{"compound": "zinc-blende tin monocarbide", "method": "rSCAN", "conventional cell volume [Å³]": 129.0, "number of atoms in the cell": 8}
{"compound": "Sr2ZrTiO6", "space_group": "Pmm2", "method": "AM05", "volume of the unit cell (10 atoms) [Å³]": 132.3}
{"compound": "InGaO3", "space_group": "Pna2_1", "method": "GGA-PBE", "unit-cell volume [Å³]": 222.1, "number of formula units Z": 4, "volume per atom [Å³]": 11.10}
{"compound": "MnFeGe2", "space_group": "Pmm2", "method": "r²SCAN", "conventional cell volume (12 atoms) [Å³]": 177.1, "volume per atom [Å³]": 14.76}
{"compound": "Co4Pt6Ni2Cu3Au", "space_group": "P1", "method": "MACE-MPA-0 (machine-learned potential)", "cell volume V [Å³]": 217.9, "number of atoms in the cell": 16}
{"compound": "InAlN2", "space_group": "R3m", "method": "revPBE+D3(BJ)", "cell volume (hexagonal axes) [Å³]": 153.7, "number of formula units Z": 3}
{"compound": "BaSrHg2O4", "space_group": "R-3m", "method": "HSEsol", "unit cell volume (hexagonal axes) [Å³]": 511.7, "number of atoms in the cell": 24, "volume per atom [Å³]": 21.32}
{"compound": "Sr3IrFeO6", "space_group": "R-3c", "method": "PBE+U", "cell volume V (hexagonal axes, 66 atoms) [Å³]": 912.8}
{"compound": "TbVO4", "space_group": "I41/amd", "method": "optB86b-vdW", "unit cell volume [Å³]": 323.5, "number of formula units Z": 4}
{"compound": "Al4NP2Sb", "space_group": "P3m1", "method": "GGA-PBEsol", "conventional cell volume (Z = 1) [Å³]": 156.4}
{"compound": "SnSiO4", "space_group": "Pnc2", "method": "LAK", "remark": "doubtful: it relaxed to a cell whose proportions differ from the given one's by over 8%", "unit cell volume [Å³]": 124.9, "number of formula units Z": 2}
{"compound": "SnZrSi2O7", "space_group": "C2", "method": "GGA-PBEsol", "volume of the conventional unit cell (Z = 2) [Å³]": 280.8}
{"compound": "ZrSc2Pt3Cd3", "space_group": "Amm2", "method": "HSE12", "cell volume [Å³]": 346.4, "number of formula units Z": 2}
{"compound": "tin(II) tungstate (SnWO4)", "space_group": "P-1", "method": "r²SCAN+rVV10", "unit-cell volume (Z = 2) [Å³]": 175.8}
{"compound": "Sr4ScO5", "space_group": "I4/m", "method": "r²SCAN", "volume of the conventional unit cell [Å³]": 365.4, "number of formula units Z": 2, "volume per atom [Å³]": 18.27}
{"compound": "SiHfO4", "space_group": "Cmmm", "method": "GGA-PBEsol", "unit-cell volume [Å³]": 121.2, "number of atoms in the cell": 12}
{"compound": "CdCo3P8O24", "space_group": "C2", "method": "r²SCAN+U", "unit cell volume [Å³]": 882.7, "number of formula units Z": 2}
{"compound": "RbRh2P2", "space_group": "I4/mmm", "method": "r²SCAN+rVV10", "conventional cell volume (Z = 2) [Å³]": 206.3}
{"compound": "RbCdYCl6", "space_group": "P312", "method": "r²SCAN0", "conventional cell volume (9 atoms) [Å³]": 294.5}
{"compound": "HgTe", "space_group": "F-43m", "method": "PET-OMat-S+D3(BJ) (machine-learned potential)", "cell volume V (Z = 4) [Å³]": 281.4}
{"compound": "BaSrOSe", "space_group": "P4/mmm", "method": "vdW-DF-C09", "unit-cell volume [Å³]": 106.6, "number of atoms in the cell": 4, "volume per atom [Å³]": 26.65}
{"compound": "Zr5Te4", "space_group": "I4/m", "method": "r²SCAN", "cell volume (Z = 2) [Å³]": 457.9}
{"compound": "Al2GaNb3N8", "space_group": "Pm", "method": "SevenNet-l3i5 (machine-learned potential)", "cell volume (Z = 1) [Å³]": 204.3}
{"compound": "ReAlSi", "space_group": "I4mm", "method": "GGA-PBE", "unit cell volume [Å³]": 82.38, "number of atoms in the cell": 6}